Formula & Symmetry & Functional & Result \\
\hline
Zr$_{3}$CuAu$_{5}$Al$_{3}$ & Imm2 & HSE06 & unit cell volume 419.6 Å³; number of atoms in the cell 24; volume per atom 17.48 Å³ \\
Sc$_{2}$VAsO$_{8}$ & Amm2 & PBEsol & unit cell volume (Z = 2) 308.6 Å³ \\
Sc$_{2}$S$_{3}$ & C2/m & PBEsol & unit cell volume (Z = 4) 412.6 Å³; volume per atom 20.63 Å³ \\
Pd$_{3}$Au & Cmmm & LDA & unit cell volume (8 atoms) 118.1 Å³; volume per atom 14.76 Å³ \\
La3Re2O10 & C2/m & PBE & unit cell volume (Z = 2) 409.2 Å³ \\
CuCoSnTe$_{4}$ & Imma & PBEsol & unit cell volume 706.4 Å³; number of formula units Z 4 \\
CoPd$_{3}$Si$_{8}$ & Pmmm & PBEsol & unit cell volume (12 atoms) 178.2 Å³ \\
Mo$_{4}$NiGaC$_{2}$ & P$\bar{6}$m2 & mBEEF & unit cell volume (Z = 1) 101.5 Å³ \\